DFT results

| Compound | Symmetry | System | Theory | Remark | Result |
|---|---|---|---|---|---|
| HfRhPdZn | #216 | - | r2SCAN | - | Hf 5d orbital occupancy per atom 3.0; centre of gravity of the occupied Hf 5d states with respect to the Fermi energy -3.26 eV; Rh 4d orbital occupancy per atom 8.5; centre of gravity of the occupied Rh 4d states with respect to the Fermi energy -2.89 eV; Pd 4d orbital occupancy per atom 9.3; centre of gravity of the occupied Pd 4d states with respect to the Fermi energy -4.06 eV |
| BaCrF$_5$ | #19 | (0 0 1) slab, 2 F termination above BaF | r2SCAN+U | - | filled surface-state level above E$_v$ 0.22 eV; direction-averaged surface stress (tensile positive) 0.7 N/m |
| K2NaScBi2 | Ibam | - | r2SCAN+rVV10 | - | calculated minimum vertical gap between the valence and conduction bands 1.15 eV; calculated SOC-corrected band gap 0.96 eV |
| FrTbTe2 | R-3m | - | r2SCAN+rVV10 | 4f levels left out | E$_{hull}$ 0.0 meV atom⁻¹; crystallographic density D$_x$ 6.64 g/cm³; formation energy with SOC -1.616 eV atom⁻¹ |
| CrB-type YCo | - | - | r2SCAN | - | calculated band gap E$_g$ 0.00 eV |
| YSe2 | P21/c | - | r2SCAN shifted to the HSE06 gap | - | refractive index at 589 nm for light polarized nearly perpendicular to the ab plane 4.49; principal refractive index at 589 nm (3° from a) 3.19; refractive index at 589 nm for light polarized along b 4.52 |
| NbIrCuPt | Pmmm | - | MACE-MPA-0 (machine-learned potential) | - | G$_H$ 102.3 GPa; Hill Young's modulus E$_H$ 270.7 GPa; isotropic Poisson ratio (VRH) 0.323; longitudinal wave speed c$_L$ in a polycrystal 5.071 km/s; polycrystalline shear wave velocity 2.591 km/s; θ$_D$ from the mean sound velocity 351.8 K |
| NdOs$_3$IrSb$_{12}$ | #148 | (02$\bar{2}$1) slab | r2SCAN | may be polar | specific surface energy 1.00 J m-2 |